DFT (r2SCAN) gives Zn11NiCa (C2/m, no. 12) a unscreened plasma energy of free electrons of 5.44 eV, a least unscreened plasma energy over polarisations of 5.07 eV, a lowest plasmon of 12.06 eV, a plasmonic quality −ε1/ε2 at 633 nm of 0.33, a sunlight absorbed by an opaque piece of 27 % and a daylight through a 10 nm film of 17 %.
DFT (r2SCAN) gives Sn4Au3Sr2Ge (P-4m2, no. 115) a unscreened plasma energy of free electrons of 3.36 eV, a least unscreened plasma energy over polarisations of 2.10 eV, a lowest plasmon of 11.92 eV, a plasmonic quality −ε1/ε2 at 633 nm of 0.01, a sunlight absorbed by an opaque piece of 39 % and a daylight through a 10 nm film of 25 %.
DFT (r2SCAN) gives Ga4AuRhY2 (Amm2, no. 38) a unscreened plasma energy of free electrons of 3.97 eV, a least unscreened plasma energy over polarisations of 3.33 eV, a lowest plasmon of 14.19 eV, a sunlight absorbed by an opaque piece of 45 %, a daylight through a 10 nm film of 25 % and a width of hyperbolic range of 0.00 eV.
DFT (r2SCAN) predicts that Ga2Au2Mg2Y (R-3m, no. 166) has a unscreened plasma energy of free electrons of 5.27 eV, a least unscreened plasma energy over polarisations of 5.03 eV, a lowest plasmon of 12.87 eV, a plasmonic quality −ε1/ε2 at 633 nm of 0.09, a sunlight absorbed by an opaque piece of 40 % and a daylight through a 10 nm film of 41 %.
DFT (r2SCAN) gives AlGaNi4Mn2 (P4/mmm, no. 123) a unscreened plasma energy of free electrons of 6.61 eV, a least unscreened plasma energy over polarisations of 6.03 eV, a lowest plasmon of 16.31 eV, a sunlight absorbed by an opaque piece of 40 %, a daylight through a 10 nm film of 32 % and a width of hyperbolic range of 0.00 eV.
DFT (r2SCAN) gives Ga2YbH2 (P-3m1, no. 164) a unscreened plasma energy of free electrons of 2.12 eV, a least unscreened plasma energy over polarisations of 1.97 eV, a lowest plasmon of 14.46 eV, a sunlight absorbed by an opaque piece of 56 %, a daylight through a 10 nm film of 28 % and a width of hyperbolic range of 0.00 eV.
DFT (r2SCAN) predicts that La10Si8O3 (P6/mmm, no. 191) has a unscreened plasma energy of free electrons of 1.96 eV, a least unscreened plasma energy over polarisations of 1.74 eV, a lowest plasmon of 13.40 eV, a sunlight absorbed by an opaque piece of 54 %, a daylight through a 10 nm film of 32 % and a width of hyperbolic range of 0.00 eV.
DFT (r2SCAN) predicts that ZnAuAgTi (F-43m, no. 216) has a unscreened plasma energy of free electrons of 3.75 eV, a lowest plasmon of 11.72 eV, an interband onset of 0.32 eV, a sunlight absorbed by an opaque piece of 48 %, a daylight through a 10 nm film of 35 % and a mean interband ε2 from 800 to 2500 nm of 34.
DFT (r2SCAN) predicts that VNb2B2 (P4/mbm, no. 127) has a unscreened plasma energy of free electrons of 4.22 eV, a least unscreened plasma energy over polarisations of 3.92 eV, a lowest plasmon of 22.32 eV, a sunlight absorbed by an opaque piece of 43 %, a daylight through a 10 nm film of 20 % and a width of hyperbolic range of 0.00 eV.
DFT (r2SCAN) predicts that In4Ba5 (C2/m, no. 12) has a unscreened plasma energy of free electrons of 2.01 eV, a least unscreened plasma energy over polarisations of 1.79 eV, a lowest plasmon of 8.64 eV, a plasmonic quality −ε1/ε2 at 633 nm of 0.04, a sunlight absorbed by an opaque piece of 49 % and a daylight through a 10 nm film of 34 %.
DFT (r2SCAN) gives MgCa2N (R-3m, no. 166) a unscreened plasma energy of free electrons of 4.68 eV, a least unscreened plasma energy over polarisations of 0.85 eV, a lowest plasmon of 4.84 eV, a width of clear window above plasmon of 0.00 eV and a sunlight absorbed by an opaque piece of 38 %.
r2SCAN+rVV10 predicts that SnY4Sb2Se (P2/m, no. 10) has a unscreened plasma energy of free electrons of 2.08 eV, a least unscreened plasma energy over polarisations of 1.87 eV, a lowest plasmon of 15.20 eV, a sunlight absorbed by an opaque piece of 60 %, a daylight through a 10 nm film of 38 % and a width of hyperbolic range of 0.00 eV.
DFT (r2SCAN) predicts that PtYSi3 (P2/m, no. 10) has a unscreened plasma energy of free electrons of 3.93 eV, a least unscreened plasma energy over polarisations of 2.41 eV, a lowest plasmon of 17.79 eV, a sunlight absorbed by an opaque piece of 47 %, a daylight through a 10 nm film of 29 % and a width of hyperbolic range of 0.00 eV.
DFT (r2SCAN) predicts that Be22Tc (Fd-3m, no. 227) has a unscreened plasma energy of free electrons of 3.70 eV, a sunlight absorbed by an opaque piece of 44 %, a daylight through a 10 nm film of 19 % and a mean interband ε2 from 800 to 2500 nm of 32.
DFT (r2SCAN) gives CuPd3Y2Si4 (P-4m2, no. 115) a unscreened plasma energy of free electrons of 5.37 eV, a least unscreened plasma energy over polarisations of 4.50 eV, a lowest plasmon of 16.67 eV, a plasmonic quality −ε1/ε2 at 633 nm of 0.18, a sunlight absorbed by an opaque piece of 41 % and a daylight through a 10 nm film of 36 %.
r2SCAN+rVV10 predicts that KTh2Se6 (Immm) has a unscreened plasma energy of free electrons of 3.97 eV, a least unscreened plasma energy over polarisations of 0.16 eV, a lowest plasmon of 14.71 eV, an interband onset of 1.49 eV and a sunlight absorbed by an opaque piece of 63 %.
DFT (r2SCAN) predicts that ZnAu6Cu5 (Immm, no. 71) has a unscreened plasma energy of free electrons of 8.64 eV, a least unscreened plasma energy over polarisations of 8.27 eV, a plasmonic quality −ε1/ε2 at 633 nm of 2.2, a sunlight absorbed by an opaque piece of 19 %, a daylight through a 10 nm film of 47 % and a width of hyperbolic range of 0.00 eV.
r2SCAN+rVV10 gives TlInBi (P-6m2) a unscreened plasma energy of free electrons of 6.72 eV, a least unscreened plasma energy over polarisations of 6.53 eV, a lowest plasmon of 11.09 eV, a plasmonic quality −ε1/ε2 at 633 nm of 0.54, a sunlight absorbed by an opaque piece of 25 % and a daylight through a 10 nm film of 17 %.
DFT (r2SCAN) gives ZnTa5 (P4/mmm, no. 123) a unscreened plasma energy of free electrons of 5.28 eV, a least unscreened plasma energy over polarisations of 3.37 eV, a lowest plasmon of 20.84 eV, a plasmonic quality −ε1/ε2 at 633 nm of 0.28, a sunlight absorbed by an opaque piece of 37 % and a daylight through a 10 nm film of 23 %.
DFT (r2SCAN) gives AlZnLaGe2 (P3m1, no. 156) a unscreened plasma energy of free electrons of 1.65 eV, a lowest plasmon of 14.16 eV, a sunlight absorbed by an opaque piece of 51 %, a daylight through a 10 nm film of 22 %, a width of hyperbolic range of 0.00 eV and a mean interband ε2 from 800 to 2500 nm of 16.
DFT (r2SCAN) predicts that GaAg6Sb (P4/mmm, no. 123) has a unscreened plasma energy of free electrons of 6.42 eV, a least unscreened plasma energy over polarisations of 5.54 eV, a plasmonic quality −ε1/ε2 at 633 nm of 0.96, a sunlight absorbed by an opaque piece of 25 %, a daylight through a 10 nm film of 32 % and a width of hyperbolic range of 0.00 eV.
DFT (r2SCAN) gives CuIrZr (Cmcm, no. 63) a unscreened plasma energy of free electrons of 4.18 eV, a least unscreened plasma energy over polarisations of 3.86 eV, a lowest plasmon of 14.52 eV, a sunlight absorbed by an opaque piece of 41 %, a daylight through a 10 nm film of 24 % and a width of hyperbolic range of 0.00 eV.
DFT (r2SCAN) gives ZnAu2Ti (Fm-3m, no. 225) a unscreened plasma energy of free electrons of 4.95 eV, a lowest plasmon of 11.83 eV, a sunlight absorbed by an opaque piece of 46 %, a daylight through a 10 nm film of 36 % and a mean interband ε2 from 800 to 2500 nm of 29.
r2SCAN+rVV10 predicts that Cs5Pb2S4 (C2/m) has a unscreened plasma energy of free electrons of 1.44 eV, a least unscreened plasma energy over polarisations of 0.08 eV, a lowest plasmon of 1.05 eV, an interband onset of 2.27 eV, a width of clear window above plasmon of 1.23 eV and a sunlight absorbed by an opaque piece of 79 %.